First-principles data

Within DFT (PBEsol), YPd2Zn5 in C2/m is found to have a unit-cell volume (16 atoms) of 265.2 Å³ and a volume per atom of 16.58 Å³.

MgBeH₄ in I4̄, No. 82 was studied in r2SCAN meta-GGA, where its volume of the unit cell equals 132.6 Å³, its number of formula units Z equals 2 and its volume per atom equals 11.05 Å³.

Within r2SCAN+D3(BJ)-ATM, SrAl₂Se₄ in Cccm, No. 66 is found to have a volume of the conventional unit cell of 744.0 Å³ and a number of atoms in the cell of 28.

cubic CsGeBr3 in Pm-3m was studied in PBEsol+D3, where its cell volume equals 161.2 Å³ and its number of atoms in the cell equals 5.

Ba₃CaMg₂ in P4/mmm, No. 123 was studied in DFT (PBEsol), where its conventional cell volume equals 257.4 Å³ and its number of atoms in the cell equals 6.

ZrTaCo₂Ir₂Zn₂ in P4̄m2, No. 115 was studied in r2SCAN meta-GGA, where its unit cell volume (Z = 1) equals 116.2 Å³.

Mn₃Ni₂Ga in Pmmm, No. 47 was studied in r2SCAN meta-GGA, where its unit-cell volume (18 atoms) equals 235.1 Å³ and its volume per atom equals 13.06 Å³.

α-NaVO3 in C2/c was studied in r2SCAN meta-GGA, where its unit-cell volume (40 atoms) equals 553.6 Å³.

Within r2SCAN meta-GGA, double perovskite NaBa₂O₆I is found to have a unit cell volume (Z = 4) of 579.0 Å³.

CaIr2Si in Cmcm was studied in r2SCAN meta-GGA, where its conventional cell volume equals 272.2 Å³ and its number of atoms in the cell equals 16.

Within DFT-LDA, Sc₄NiPt₃Sb₄ in P4̄3m, No. 215 is found to have a unit cell volume (Z = 1) of 236.8 Å³ and a volume per atom of 19.73 Å³.

Within GFN1-xTB (tight binding), TiMoSSe₃ in P3m1, No. 156 (remark: doubtful: it relaxed to a cell whose proportions differ from the given one's by over 8%) is found to have a unit cell volume of 115.3 Å³ and a number of atoms in the cell of 6.

V4Au2CN in P-3m1 was studied in DFT-LDA, where its cell volume V (8 atoms) equals 93.78 Å³.

Within r2SCAN meta-GGA, Fe7Al in R-3m is found to have a unit-cell volume (hexagonal axes) of 574.6 Å³ and a number of formula units Z of 6.

Within DFT (PBEsol), Ir6SnPb5 in R32 is found to have a cell volume (hexagonal axes, Z = 3) of 736.9 Å³ and a volume per atom of 20.47 Å³.

PdBi2 in I4/mmm was studied in rev-vdW-DF2, where its cell volume (Z = 2) equals 149.2 Å³.

Within MACE-MPA-0 (machine-learned potential), CoPd₄NiSn₂ in Amm2, No. 38 is found to have a unit-cell volume of 247.1 Å³ and a number of formula units Z of 2.

Co₂Ni₃Pd₃ in P2/m, No. 10 was studied in DFT (PBEsol), where its volume of the conventional unit cell (8 atoms) equals 96.75 Å³.

Pb₃HfSn₂O₉ in Cmmm, No. 65 was studied in r2SCAN meta-GGA, where its unit cell volume equals 411.8 Å³ and its number of formula units Z equals 2.

PtNi in P6̄m2, No. 187 was studied in DFT-LDA, where its volume of the unit cell (Z = 1) equals 25.45 Å³ and its volume per atom equals 12.73 Å³.

Within DFT (PBE), NiCuAl₂ in P4/mmm, No. 123 is found to have a unit-cell volume of 50.60 Å³ and a number of formula units Z of 1.

tantalum tetrachloride in C2/m, No. 12 was studied in PBE+D3, where its unit-cell volume (Z = 4) equals 494.2 Å³ and its volume per atom equals 24.71 Å³.

NaLi₅O₆ in R32, No. 155 was studied in r2SCAN meta-GGA, where its unit cell volume (hexagonal axes, 36 atoms) equals 325.3 Å³.

Ba₂SrAl₂N₄ in Pnna, No. 52 was studied in r2SCAN meta-GGA, where its volume of the conventional unit cell equals 612.7 Å³ and its number of formula units Z equals 4.

Within rVV10, C18H12N2S2 in P-1 is found to have a unit-cell volume of 354.1 Å³ and a number of formula units Z of 1.

Within r2SCAN+rVV10, RbCuHfTe₂S in Cmcm, No. 63 is found to have a cell volume V (Z = 4) of 640.3 Å³ and a volume per atom of 26.68 Å³.

anti-K2NiF4-type K₄OBr₂ was studied in r2SCAN meta-GGA, where its volume of the conventional unit cell equals 436.8 Å³ and its number of formula units Z equals 2.

HfTi₂MoN₄ in P4/mmm, No. 123 was studied in DFT (PBEsol), where its unit-cell volume (Z = 1) equals 80.52 Å³ and its volume per atom equals 10.07 Å³.

Within r2SCAN meta-GGA, AgAu₄ in Immm, No. 71 is found to have a unit cell volume (10 atoms) of 174.5 Å³.

Within HSE06 hybrid DFT, NiTi2NbN5 in C2/m is found to have a cell volume V (36 atoms) of 346.0 Å³.

MoSSe in P6̄m2, No. 187 was studied in optB88-vdW, where its conventional cell volume equals 119.6 Å³ and its number of atoms in the cell equals 6.

Cs₃HSe₂O₈ phase III was studied in r2SCAN meta-GGA, where its volume of the conventional unit cell equals 546.8 Å³, its number of atoms in the cell equals 28 and its volume per atom equals 19.53 Å³.